formula & space group & case & functional & change of the net moment by a vacancy [μB] \\
\hline
Au2 Ge2 Sr1 & I4/mmm & neutral strontium vacancy & r2SCAN & 0.00 \\